Calculated properties

| compound | symmetry | system | functional | remark | result |
|---|---|---|---|---|---|
| rhombohedral CsLaSeS | #160 | - | r2SCAN+rVV10 | - | energy above the convex hull 5 meV atom⁻¹; cohesive energy E_c 4.84 eV atom⁻¹; crystal density 4.68 g/cm3 |
| C18H30CdN4O6S2 | P-1 | (111) surface, ending in 2 H over OH (out of OH2), H (out of OH2) and C | r2SCAN+rVV10 | - | γ_surf 0.2 J/m2 |
| monoclinic In3Al4SbAs6 | #8 | - | PBEsol+D3 | doubtful: the gap is so narrow that the bands may be inverted | direction-averaged hole mass m_h (harmonic mean) 0.294 m0 |
| orthorhombic YIrGa | #62 | - | r²SCAN | - | mean Bader charge on yttrium atoms 1.71 e; mean Bader charge on iridium atoms -1.84 e; mean Bader charge on gallium atoms 0.13 e |
| Ba2AuCuAs2 | P-6m2 | Pb substituting for Cu, 1 in 4 | r²SCAN | - | a-axis length 4.503 Å; c lattice constant 9.407 Å; ⟨d⟩ from the doped site to its 3 NNs 2.900 Å; ΔV_atom/V_atom 3.939 % |
| rhombohedral Ba3Sc4O9 | #148 | - | GW (G0W0 from r2SCAN) | - | calculated E_g^dir 5.382 eV |
| rhombohedral CaIn2P2 | #166 | CB electrons | HSE06 with spin–orbit coupling | - | thermopower S with 1e+18 carriers/cm³ at 600 K -544 μV K⁻¹; thermopower S with 1e+19 carriers/cm³ at 600 K -350 μV K⁻¹; thermopower S with 1e+20 carriers/cm³ at 600 K -188 μV K⁻¹; thermopower S with 1e+21 carriers/cm³ at 600 K -86 μV K⁻¹ |
| orthorhombic PTaO4 | #38 | - | GGA-PBEsol | doubtful | direction-averaged optical dielectric constant 4.165; n_∞ (orientational average) 2.041 |
| ZrVP | I4/mmm | - | HSE | - | lowest ω_opt(Γ) (< 0 if imaginary) 150.0 cm^-1 |
| rhombohedral Y7OsBr12 | #148 | - | r2SCAN+rVV10 | - | plasma frequency ω_p 0.72 eV; RMS Fermi velocity 1.93 ×10⁵ m/s; ρ·λ 186 ×10⁻¹⁶ Ω m²; smallest intraband plasma frequency 0.58 eV; ω_p,max 0.78 eV; resistivity scaling figure of merit ρλ for the best axis 160 ×10⁻¹⁶ Ω m² |
| orthorhombic HfWCr | #74 | - | r²SCAN | - | worst-axis ρ_0λ 18.2 ×10⁻¹⁶ Ω m² |
| orthorhombic Mo2RuAl | #71 | - | r²SCAN | - | bulk modulus 246 GPa |